Computed values

ScAs3S6 (R3m), in the unit cell of ScAs3Se6; r2SCAN+D3(BJ) (remark: without LO-TO splitting); highest phonon wavenumber at q = 0 (without LO–TO splitting) 344 1/cm
NbPtTe5 (Cmcm); r2SCAN+rVV10; volume-normalised absorption cross-section of a small spherical particle in water over 400–700 nm 13 μm²/μm³; volume-normalised absorption cross-section of a small spherical particle in water over 700–1350 nm 5.7 μm²/μm³
zircon-type scandium arsenate; r2SCAN meta-GGA; ρ 4.41 g/cc; E_compound − E_competing phases -113 meV atom⁻¹; E_coh per atom 5.48 eV/atom
Sc3NiGe3 (C2/m); r2SCAN meta-GGA (remark: metallic, and in good metals electrons carry most of the heat); bulk-to-shear modulus ratio 1.64; longitudinal sound velocity vL 5.94 km s⁻¹; transverse elastic wave velocity vt 3.44 km s⁻¹; average sound velocity 3.82 km s⁻¹; ΘD 438 K; κ_min 1.1 W m⁻¹ K⁻¹
Ca2H3Br (P-3m1), absolute temperature 300 K; r2SCAN meta-GGA; frequency at 50% cumulative lattice thermal conductivity 79 1/cm
Nb2O5 (niobium pentoxide) (P21/m), free holes; HSE06 + SOC; Seebeck coefficient S at T = 900 K and doping concentration 1e+18 cm⁻³ 845 uV/K; Seebeck coefficient S at T = 900 K and doping concentration 1e+19 cm⁻³ 647 uV/K; Seebeck coefficient S at T = 900 K and doping concentration 1e+20 cm⁻³ 449 uV/K; Seebeck coefficient S at T = 900 K and doping concentration 1e+21 cm⁻³ 256 uV/K
MgVI4 (C2/m), parallel spin configuration; DFT-LDA; volume per atom 30.1 Å^3/atom
CaPd2Al (Pmmn); r2SCAN meta-GGA; unscreened Drude plasma energy 4.90 eV; lowest unscreened intraband plasma energy over electric-field directions 2.67 eV; energy of the lowest plasmon mode 6.90 eV; localised surface plasmon Q factor (−ε1/ε2) for 633 nm light 0.95; percentage of solar radiation absorbed by an opaque slab 33 %; visible transmittance T_vis at a film thickness of 10 nm 43 %
rock-salt magnesium oxide; r2SCAN+D3; effective isotropic shear modulus μ 141 GPa; E_iso 333 GPa; orientation-averaged Poisson's ratio 0.178; elastic stiffness c11 329 GPa; elastic stiffness c12 93.8 GPa; elastic stiffness c13 93.8 GPa; vs measured: shear modulus 130.8 GPa (periclase, 298 K), Young's modulus 332 GPa (Kodak Irtran 5), Poisson's ratio 0.18 (298 K), C11 286 GPa (single crystal, 293 K, ultrasonic), C12 93 GPa (periclase, single crystal, 298 K, adiabatic)
ordered Ba0.2Sr0.8 (R-3m); r2SCAN meta-GGA; density of states at the Fermi energy 1.04 per eV per atom
ordered YAgGe0.5Si0.5 (P-6m2); r2SCAN meta-GGA; L* 78; a* coordinate in CIELAB color space 2; CIE 1976 b* coordinate 14; C* 14
SrSn(AsO4)2 (P-3); r2SCAN meta-GGA; effective mass of electrons 0.45 m₀